ordered BiSbTe₁.₅Se₁.₅ (R3m, rhombohedral) | r2SCAN+rVV10 | atomic volume 31.0 Å³/atom
cubic perovskite SrSiO₃, (2 1 1) facet, terminated by a half-occupied layer of O over SrSiO, from the bulk band edges | DFT (r2SCAN) | surface ionization potential 6.29 eV
CaHgPH (P6₃mc, hexagonal) | hybrid DFT (HSE06) | computed minimum direct band gap 1.493 eV
Y₃PtAu₂In₃ (P-62m, hexagonal) | DFT (r2SCAN) | lightness (L*) 77 | CIE 1976 a* coordinate 2 | color parameter b* 3 | metric chroma C*ab 4
RbCa₄P₂As (P4/mmm, tetragonal) | DFT (r2SCAN) | direction-averaged hole mass mh (harmonic mean) 0.598 m₀
MgMn6(PO4)6 (P1) | r2SCAN+U shifted to the HSE06 gap | computed E_onset − Eg 0.01 eV | direct optical absorption onset E_onset at 10 μm⁻¹ 1.94 eV | 589 nm absorption coefficient due to k-conserving transitions 9.0 per μm | ideal solar conversion efficiency of a 0.5 micron thick PV cell without phonon-assisted absorption 21.6 %
C15H10N2OS (P-1) | r2SCAN+rVV10 | S NQCC (absolute value) 36.9 MHz | highest ν_NQR(S) 20.5 MHz
CS₂ (P4₂/mnm, tetragonal) | HSE06+D3 | computed bandgap 4.06 eV
YP₃O₉ (Cc, monoclinic) | DFT (r2SCAN) | band-gap shift per unit pressure 47.4 meV/GPa | computed hydrostatic deformation potential of the gap (dE_g/dlnV) -1.59 eV | computed slope of the minimum direct gap vs. ln(V/V0) -2.26 eV | incompressibility K 33.6 GPa
Ti₃Au₂NiGaAl₂ (Amm2, orthorhombic) | DFT (PBEsol) | bulk elastic modulus 147 GPa
Zr₂AgAu (P4mm, tetragonal) | DFT (r2SCAN) | ε″ (interband, 0.5 eV) 7.2 | ε″ (interband, 0.75 eV) 7.5 | ε″ (interband, 1 eV) 23 | ε″ (interband, 1.25 eV) 30 | ε″ (interband, 1.5 eV) 25 | ε″ (interband, 2 eV) 27
C₂₂H₂₄O₁₆Sm₂ (P-1, triclinic) | r2SCAN+rVV10 | single-crystal elastic constant C44 19.3 GPa | single-crystal elastic constant C55 4.5 GPa | single-crystal elastic constant C66 6.4 GPa | single-crystal elastic constant C14 0.2 GPa | single-crystal elastic constant C15 -1.1 GPa | single-crystal elastic constant C16 -3.1 GPa
ordered Cd₀.₇₅Zn₀.₂₅S₀.₅Te₀.₅ (Pmm2, orthorhombic) | PET-MAD-S 1.6 (machine-learned potential) | arithmetic mean of the Voigt and Reuss shear moduli 17.63 GPa | E_Hill 47.27 GPa | Poisson's ratio νH in the Hill approximation 0.341 | polycrystalline longitudinal sound velocity 3.716 km s⁻¹ | transverse acoustic velocity vT in polycrystalline form 1.825 km s⁻¹ | Debye temperature from elastic constants 200.2 K
C₁₂H₂₄Cl₂N₄NiO₁₈Sr₂ (P-1, triclinic) | r2SCAN+U+rVV10 | convex hull distance ΔE_hull 127 meV atom⁻¹ | ρ 2.13 g/cc
K2NpGeSe4 (P2/m) | r2SCAN+rVV10 | convex hull distance ΔE_hull 56 meV atom⁻¹ | E_coh per atom 3.96 eV/atom | ρ 5.16 g/cc | E_form (SOC) -1.256 eV/atom
Ca₈Mo₁₅O₂₈(AsO₄) (C2, monoclinic) | r2SCAN+U | ρ 5.09 g/cc | energy relative to competing phases 73 meV atom⁻¹
AuAlSe2 (I-42d) | DFT (r2SCAN) (remark: without LO-TO splitting) | ω_max(Γ) 350 cm^-1
MoCr5 (Cmmm) | mBEEF | mean density of states in a window of roughly ±0.2 eV centred on EF 0.578 states/eV per atom
Sr₂Au₄Zn₂Ga (I4/mmm, tetragonal) | DFT (r2SCAN) | D(EF) with spin-orbit interaction 0.37 per eV per atom
YMnCo₄ (F-43m, cubic) | DFT (r2SCAN) | mean Bader atomic volume of yttrium 13.4 Å^3 | mean Bader atomic volume of manganese 13.9 Å^3 | mean Bader atomic volume of cobalt 14.1 Å^3
Sc₆As₂PS₃ (C2/m, monoclinic) | DFT (r2SCAN) | mean density of states in a window of roughly ±0.4 eV centred on EF 0.390 states/eV per atom | highest Gamma-point phonon wavenumber of the calculated cell 337.8 cm^-1 | mixing enthalpy with respect to R-3m Sc₂AsS and R-3m Sc₂PS 1.248 meV atom⁻¹
MnFe₄Ni₁₅ (P4/mmm, tetragonal), Cu_Fe (site 2 of 2), 12.5% Cu | DFT (r2SCAN) | mean density of states in a window of roughly ±0.4 eV centred on EF 0.561 states/eV per atom | near-EF spin polarization -52.00 % | M_tot per cell 49.64 μ_B | highest spin magnetic moment among all atomic sites 3.654 μ_B
La₈PdAu₂ (C2/m, monoclinic) | DFT (r2SCAN) | σ_abs/V for a small spherical nanoparticle in water at λ = 400–700 nm 19 μm²/μm³ | σ_abs/V for a small spherical nanoparticle in water at λ = 700–1350 nm 3.9 μm²/μm³
C₁₆H₁₄N₂OS (P2₁, monoclinic) | DFT (r2SCAN) | r²SCAN bandgap excluding SOC 1.97 eV